Computed values

With HSE06, we obtain for KLiTiO3 in C2/c a net moment per formula unit of 0.00 μB.
With r2SCAN, we obtain for NaCu$_{2}$TiTe$_{3}$ in R3m, no. 160 (remark: the magnetic order is undecided) a magnetic moment per formula unit of 0.00 μB.
Calculations on NaB$_{2}$P$_{2}$ in Pmm2, no. 25 with PBEsol yield a total magnetic moment of 0.00 μB/formula unit.
Calculations on Heusler MnNi2Sb in Fm-3m with MS2 yield a net moment per formula unit of 4.07 μB.
With r2SCAN, we obtain for YBe$_{2}$C$_{2}$ in P$\bar{3}$m1, no. 164 a total magnetic moment of 0.00 μB per formula unit.
Calculations on BaLaCuTe3 in Cmcm with r2SCAN yield a net magnetic moment of 0.00 μB per formula unit.
Calculations on NpOI in P4/nmm, no. 129 with LDA+U (remark: other calculations of this phase find no net moment) yield a total magnetic moment per formula unit of 4.00 μB.
With PBEsol, we obtain for Ca2FeReO6 in P21/c (remark: doubtful) a magnetic moment per formula unit of 3.0 μB.
With PBEsol, we obtain for YNiSi in I4$_{1}$md, no. 109 a total spin moment per formula unit of 0.00 μB.
Calculations on Ce$_{3}$Th$_{4}$O$_{14}$ in C2/m, no. 12 with r2SCAN yield a total magnetic moment of 0.00 μB per formula unit.
With r2SCAN+rVV10, we obtain for AlSiP in P3m1 a net moment m per formula unit of 0.00 Bohr magnetons.
With PBEsol, we obtain for AlFeB2O6 in R-3 (remark: not the ground state) a total magnetic moment of 5.0 μB per formula unit.